First-principles data

| compound | space group | case | method | remark | result |
|---|---|---|---|---|---|
| AlCuTe$_2$ | #6 | - | r²SCAN+rVV10 and r²SCAN | - | strongest Raman line 153 cm-1; strongest Raman line percent of area 89; strongest Raman line efficiency 7500 ×10⁻⁹ per cm per sr; total Raman efficiency 8400 ×10⁻⁹ per cm per sr; mean electronic permittivity 7.66 |
| NaCdSi | P4/nmm | - | DFT-LDA | - | density of states within about 0.2 eV of the Fermi level 0.370 states/eV per atom |
| rock-salt MgS | #225 | P substituting for S ($\mathrm{P_{S}}$) | HSE06 hybrid DFT | - | transition level above valence band (+3/+1) 0.73 eV; transition level below conduction band (+3/+1) 3.08 eV; transition level above valence band (+1/0) 0.89 eV; transition level below conduction band (+1/0) 2.92 eV; transition level above valence band (0/-1) 1.26 eV; transition level below conduction band (0/-1) 2.55 eV |
| B$_3$InO$_9$Sr$_3$ | #148 | - | r2SCAN meta-GGA | - | mean phonon frequency (Sr) 136 cm-1; mean phonon frequency (In) 175 cm-1; mean phonon frequency (B) 900 cm-1; mean phonon frequency (O) 467 cm-1 |
| MoNb$_3$W$_2$ | #74 | - | r2SCAN meta-GGA | - | states at the Fermi level per eV per atom of its element (Nb 4d) 0.39; states at the Fermi level per eV per atom of its element (W 5d) 0.51; states at the Fermi level per eV per atom of its element (Mo 4d) 0.50 |
| ordered W$_{0.25}$Mo$_{0.75}$Se$_2$ | #187 | - | HSE06+D3 | - | calculated band gap 1.1 eV |
| amorphous aluminum yttrium oxide (Al$_{0.66}$Y$_{0.34}$O$_{1.5}$) | - | - | r²SCAN+rVV10 | a learned potential made the glass | harmonic heat capacity (500 K) 0.743 J/(g K); harmonic heat capacity (600 K) 0.776 J/(g K) |
| Ni3NbO6 | R-3 | - | r²SCAN+U | - | volume 10 Å³ per atom |
| InP0.111Sb0.889 | F-43m | random alloy | r²SCAN+rVV10 | - | energy of formation -0.2 eV per atom |
| AsSn$_3$V$_{12}$ | #47 | - | r2SCAN meta-GGA | - | states at Fermi level with spin-orbit coupling 0.90 per eV per atom |
| Ir2RhAl3 | Cmmm | +2% biaxial strain in the (001) plane, other dimensions held | r2SCAN meta-GGA | - | mean distance to the nearest neighbour 2.619 Å; shortest distance from Ir to its first shell of neighbours 2.621 Å; longest distance from Ir to its first shell of neighbours 2.630 Å |
| Co$_5$Sc$_4$Ti | #123 | - | r2SCAN meta-GGA | - | mean Bader basin volume (Sc) 10.7 Å³; mean Bader basin volume (Ti) 10.3 Å³; mean Bader basin volume (Co) 19.4 Å³ |
| hexagonal antiperovskite Ba$_3$NNa | - | - | r²SCAN+rVV10 | - | field gradient's asymmetry (N) 0.00; quadrupole coupling size (N) 0.632 MHz; highest NQR line (N) 0.474 MHz |
| Al$_2$LaSc | #123 | - | r2SCAN meta-GGA | - | plasma frequency 3.82 eV; rms Fermi velocity 5.25 ×10⁵ m/s; resistivity times mean free path 18.7 ×10⁻¹⁶ Ω m²; lowest plasma frequency 3.39 eV; highest plasma frequency 4.02 eV; resistivity times mean free path along best axis 17.1 ×10⁻¹⁶ Ω m² |
| CoIrNi | #44 | - | r2SCAN meta-GGA | - | unscreened plasma energy of free electrons 5.55 eV; least unscreened plasma energy over polarisations 4.54 eV; lowest plasmon 21.67 eV; plasmonic quality −ε1/ε2 at 633 nm 0.44; sunlight absorbed by an opaque piece 29 %; daylight through a 10 nm film 15 % |
| B$_4$Mo$_2$Ti$_3$W | #38 | - | r2SCAN meta-GGA | - | elastic constant (C11) 499 GPa; elastic constant (C12) 138 GPa; elastic constant (C13) 138 GPa; elastic constant (C22) 491 GPa; elastic constant (C23) 147 GPa; elastic constant (C33) 500 GPa |